When CuYI [P-3m1, no. 164] is calculated with r²SCAN+rVV10, the density is 5.63 g/cm3, the E_hull (compound itself excluded from the hull) is -15 meV/atom, the atomisation energy per atom is 4.19 eV per atom and the density of states at the Fermi level is 0.56 per eV per atom. We ran r²SCAN+U on Mg30CuCaO32 [P4/mmm, no. 123] and found that its shortest Cu–O distance is 1.96 Å, its shortest Mg–O distance is 2.02 Å and its shortest Ca–O distance is 2.22 Å. When Pt3MnSb8 [R-3, no. 148] is calculated with DFT (r2SCAN), the elastic stiffness constant C15 is 0.1 GPa. When Zr7Mg [Fm-3m, no. 225] is calculated with DFT (r2SCAN), the g(EF) is 1.58 per eV per atom. We ran DFT (r2SCAN) on Sn9TiO20 [C2/m, no. 12] and found that its K0 is 210 GPa. We ran DFT (r2SCAN) on Rh2TbSi2 [I4/mmm, no. 139] and found that its intraband plasma frequency is 4.38 eV, its vF,rms is 5.29 ×10⁵ m/s, its electrical resistivity times electron MFP is 15.3 ×10⁻¹⁶ Ω m², its minimum plasma energy ħω_p is 3.79 eV, its ħω_p (max) is 5.36 eV and its ρλ product along the best axis is 10.9 ×10⁻¹⁶ Ω m². We ran r²SCAN+rVV10 on AgSbTe2 (silver antimony ditelluride) [R-3m, no. 166] and found that its ε′(633 nm) is 17 and its imaginary part of the dielectric function at 633 nm is 76. We ran DFT (r2SCAN) on CaSr2Si6 [P6/mmm, no. 191] and found that its ε′(633 nm) is -9.0 and its imaginary part of the dielectric function at 633 nm is 4.2. When Ba3La2(CO3)5F2 [C2/m] is calculated with DFT (r2SCAN), the effective hole mass parallel to b is 1.4 m_0 and the hole effective mass along [100] is 2.6 m_0. We ran r²SCAN shifted to the HSE06 gap on Ba2MgB2S6 [C2/m] and found that its index of refraction at 589 nm for light polarized 14° from the c-axis is 2.05, its refractive index nb at 589 nm is 2.36 and its RI at 589 nm (vibration direction 15° from a) is 2.41. When AuScBa2O6 [Fm-3m, no. 225] is calculated with hybrid DFT (HSE06), the softest optical mode frequency at q = 0 (negative if unstable) is 118.8 cm-1. We ran DFT (PBEsol) on Ti substituting for Sn in alpha-Sn [Fd-3m] (1 in 32) and found that its ΔE_sub is 1.93 eV. When PbAgNaCl4 [Imma, no. 74] is calculated with r²SCAN shifted to the HSE06 gap with spin–orbit coupling, the RI at 589 nm (along a) is 1.94, the refractive index nb at 589 nm is 1.98 and the index of refraction along c at a wavelength of 589 nm is 1.96. We ran DFT-LDA on yuanjiangite (AuSn) (remark: doubtful: it includes the strain energy of another functional's geometry) and found that its formation energy per atom is -0.21 eV per atom. Experimentally, it has a formation enthalpy of -30.5 kJ/mol (hexagonal, 298 K). When HfAlBO5 [P212121, no. 19] is calculated with DFT (r2SCAN), the atomic volume is 8.9 Å^3/atom. When B1 indium mononitride is calculated with DFT (r2SCAN), the r2SCAN-BTE phonon thermal conductivity at 300 K, maximised over all directions is 14.57 W m⁻¹ K⁻¹. When orthorhombic elemental iodine [Cmce, no. 64] is calculated with DFT (PBE) (remark: it relaxed far from the starting structure; of the electrons alone, at long wavelengths), the refractive index is 3.14 and the birefringence Δn is 2.73. Experiment gives it a refractive index of 3.34 (at 1800 nm). We ran hybrid DFT (HSE06) on LiSmW2O8 (lithium samarium double tungstate) [I-4, no. 82] (remark: 4f levels left out) and found that its theoretical bandgap is 5.53 eV. When ScEuGe [I4/mmm, no. 139] is calculated with DFT (r2SCAN), the principal component of the electric field gradient at the europium site is -1.90 ×10²¹ V/m², the (Vxx − Vyy)/Vzz at the Eu site is 0.00, the magnitude of the Eu quadrupole coupling constant is 41.4 MHz, the highest nuclear quadrupole resonance frequency of europium is 12.4 MHz, the principal component of the electric field gradient at the scandium site is 3.25 ×10²¹ V/m² and the (Vxx − Vyy)/Vzz at the Sc site is 0.13. We ran r²SCAN with spin–orbit coupling on Sr(PF6)2 (strontium hexafluorophosphate) [P-4m2, no. 115] and found that its energy separation of the spin-split valence bands is 0.00 meV and its conduction band spin-splitting energy is 0.00 meV. When a Na–P defect pair (NaCd–PTe) in CdTe (cadmium(II) telluride) is calculated with hybrid DFT (HSE06), the binding energy (positive = bound) for Fermi level in the middle of the gap is -0.35 eV and the binding energy (positive = bound) for Fermi level at the conduction band minimum is -0.67 eV. We ran r²SCAN+U+rVV10 and HSE06 on CoN2H6Cl2 [C2/m, no. 12] and found that its electronic dielectric constant is 2.90, its ionic dielectric constant is 2.23, its refractive index is 1.70, its birefringence Δn is 0.091, its R (below Eg) is 0.067 and its electronic polarisability is 10.8 Å³ per formula unit. We ran DFT (r2SCAN) on La3Ge5 [Cmcm, no. 63] and found that its mean interband ε″ (800–2500 nm) is 31. We ran DFT (r2SCAN) on Ru7Ti4Sb6 [Im-3m, no. 229] and found that its interband part of Im ε(ω) at a photon energy of 0.5 eV is 32, its interband part of Im ε(ω) at a photon energy of 0.75 eV is 43, its interband part of Im ε(ω) at a photon energy of 1 eV is 24, its interband part of Im ε(ω) at a photon energy of 1.25 eV is 26, its interband part of Im ε(ω) at a photon energy of 1.5 eV is 35 and its interband part of Im ε(ω) at a photon energy of 2 eV is 26. When VPaIn2O8 [Cmmm, no. 65] is calculated with DFT (r2SCAN), the hole eff. mass (c direction) is 1.8 m_0, the hole effective mass along [100] is 1.9 m_0 and the effective hole mass parallel to b is 4.2 m_0. We ran r²SCAN+rVV10 on Ga2GeTe [I-42d] (at 600 K) and found that its lattice thermal conductivity (κl) along [100] is 5.0 W m⁻¹ K⁻¹, its lattice contribution to the b-axis thermal conductivity is 5.0 W m⁻¹ K⁻¹ and its LTC along the c-axis is 4.4 W m⁻¹ K⁻¹. When Pd2RhMg3 [P4/mmm, no. 123] is calculated with DFT (r2SCAN), the interband part of Im ε(ω) at a photon energy of 0.5 eV is 58, the interband part of Im ε(ω) at a photon energy of 0.75 eV is 42, the interband part of Im ε(ω) at a photon energy of 1 eV is 33, the interband part of Im ε(ω) at a photon energy of 1.25 eV is 26, the interband part of Im ε(ω) at a photon energy of 1.5 eV is 22 and the interband part of Im ε(ω) at a photon energy of 2 eV is 13. When ScTiCu4ZnAl [P4/mmm] is calculated with DFT (r2SCAN), the Sc-3d N(EF) per eV per Sc atom is 0.83, the Ti-3d N(EF) per eV per Ti atom is 0.80, the Cu-3d N(EF) per eV per Cu atom is 0.087, the Zn-3d N(EF) per eV per Zn atom is 0.015 and the Al-3p N(EF) per eV per Al atom is 0.20. When PbSe2 (lead diselenide) [Pnnm, no. 58] is calculated with DFT (PBEsol), the formation energy per atom is -0.24 eV per atom. We ran TM on TiPt2Al4 [R-3m] and found that its density of states within about 0.2 eV of the Fermi energy is 0.532 states/eV per atom, its spin polarisation in the vicinity of the Fermi level is 60.85 % and its highest spin magnetic moment among all atomic sites is 0.545 μB. When AlZn2CuTe4 [I-42m, no. 121] is calculated with r²SCAN+rVV10, the frequency of the highest phonon mode is 321 cm-1, the highest LO phonon frequency at Γ is 321 cm-1, the average phonon frequency ⟨ω⟩ is 145 cm-1, the θD (from mean phonon frequency) is 278 K, the width of the largest phonon bandgap is 97 cm-1 and the zero-point energy is 26.9 meV/atom. When O-site F (FO) in RbH2PO3 (rubidium dihydrogen phosphite) [P21/c, no. 14] (4e site (0.45, 0.51, 0.85), in equilibrium with the decomposition products of the host) is calculated with r²SCAN with HSE06 band edges (remark: further charges may be stable), the formation energy (EF = Eg/2) is 1.20 eV.